DFT results

Formula	Space group	Case	Functional	Result	experiment
CaSeO4·2H2O	C2/c	-	r²SCAN+rVV10	energy above the ground-state hull 3 meV atom⁻¹; crystal binding energy relative to isolated atoms 4.08 eV per atom; mass density 2.83 g cm⁻³	density = 2.75 g/cm³ (298 K)
calcium germanide (Ca3Ge4)	P63/m, no. 176	-	r²SCAN with HSE06 band edges	p-type limit of E_F − E_V -0.25 eV; depth of the n-type pinning level below E_C -0.25 eV	-
V3CP	Cmcm	-	r2SCAN meta-GGA	plasma frequency along the a axis 3.6 eV; plasma frequency along the b axis 2.8 eV; plasma frequency ω_p along c 4.5 eV	-
Cu2HfSe3	P21/m	-	r²SCAN+rVV10	elastic tensor component C46 13.3 GPa	-
intermetallic Cr2Mn	Cmcm, no. 63	biaxially strained by +1.6% in the (010) plane, cell otherwise fixed	HSE06 hybrid DFT	theoretical band gap E_g 0.00 eV	-
low-temperature germanium disulfide	Fdd2, no. 43	-	r²SCAN+rVV10	B/G 1.57; longitudinal sound velocity 3.76 km s⁻¹; shear sound velocity 2.20 km s⁻¹; average elastic wave velocity v_m 2.44 km s⁻¹; Debye characteristic temperature 248 K; κ_min 0.53 W m-1 K-1	GeS2 (amorphous): Debye temperature = 170 K (low-temperature limit)
intermetallic MgMnCoPt	F-43m, no. 216	at the lattice parameters of MgMnRhPt	r2SCAN meta-GGA	bulk modulus 91 GPa	-
intermetallic Ag4Zn3Al2	P-1, no. 2	-	r2SCAN meta-GGA	absorption cross section per unit volume of a small sphere in water from 400 to 700 nm 10 μm²/μm³; absorption cross section per unit volume of a small sphere in water from 700 to 1350 nm 3.9 μm²/μm³	-
Tm2Mn2O7	Fd-3m	-	r²SCAN+U	B/G 1.69; longitudinal sound velocity 7.02 km s⁻¹; shear sound velocity 4.04 km s⁻¹; average elastic wave velocity v_m 4.48 km s⁻¹; Debye characteristic temperature 605 K; κ_min 1.7 W m-1 K-1	-
holmium iron carbide (Ho2Fe17C3)	R-3m, no. 166	-	r2SCAN meta-GGA	total magnetization excluding 4f moments 41.83 μB per formula unit; μ₀M (excl. 4f moments) 1.79 T; percent spin polarization at the Fermi level excluding 4f moments 38	-
tantalum platinum selenide (Ta2Pt3Se8)	Pbam, no. 55	-	r2SCAN meta-GGA	average Bader volume of Pt 20.0 Å^3; average Bader volume of Ta 12.8 Å^3; average Bader volume of Se 27.2 Å^3	-
Ba2IO6Tl	R-3, no. 148	-	MACE-MPA-0 (machine-learned potential)	volume per atom 18.1 Å³/atom	-